Simulation summary

compound & space group & theory & result \\
\hline
LiMgSi & No. 189 & r²SCAN & cell volume V 157.3 Å³; number of formula units Z 3 \\
Hf$_2$PtS$_4$Se$_2$ & No. 156 & rVV10 & cell volume V 204.4 Å³; number of atoms in the cell 9; volume per atom 22.71 Å³ \\
TiMoGe$_4$ & No. 65 & LDA & cell volume V (12 atoms) 179.9 Å³; volume per atom 14.99 Å³ \\
HfCu & No. 129 & HSE06 & cell volume V 68.38 Å³; number of formula units Z 2 \\
KRbNa2ZrTe4 & P2 & SG4 & cell volume V (9 atoms) 376.7 Å³; volume per atom 41.85 Å³ \\
rocksalt boron nitride & - & r2SCAN+rVV10 & cell volume V (8 atoms) 42.51 Å³ \\
Sr$_2$Ca$_6$SiGe$_3$ & No. 6 & N12 & cell volume V 335.0 Å³; number of formula units Z 1 \\
In$_2$Al$_2$NAs$_3$ & No. 115 & PBEsol+D3(BJ)-ATM & cell volume V 171.2 Å³; number of atoms in the cell 8; volume per atom 21.40 Å³ \\
Pb$_2$Hg$_2$Se$_3$Te & No. 6 & MACE-MPA-0 (machine-learned potential) & cell volume V 267.1 Å³; number of formula units Z 1; volume per atom 33.39 Å³ \\
hafnium(IV) oxynitrate & No. 2 & r2SCAN+rVV10 & cell volume V 468.0 Å³; number of formula units Z 4 \\
BaMgPb & P4/nmm & PBE & cell volume V (6 atoms) 208.6 Å³; volume per atom 34.77 Å³ \\
BeGa$_2$GeN$_4$ & No. 156 & r²SCAN & cell volume V (Z = 1) 84.48 Å³ \\
MnCoS$_2$ & No. 166 & CHGNet 0.3.0 (machine-learned potential) & cell volume V (hexagonal axes, Z = 3) 169.3 Å³ \\
Cd5Se4Te & I-4m2 & r²SCAN & cell volume V 602.1 Å³; number of atoms in the cell 20; volume per atom 30.11 Å³ \\
Mg$_2$Ga$_2$PN & No. 74 & LDA & cell volume V (24 atoms) 383.7 Å³; volume per atom 15.99 Å³ \\
half-Heusler NiMnSb & F-43m & PET-OMat-S (machine-learned potential) & cell volume V (12 atoms) 206.9 Å³ \\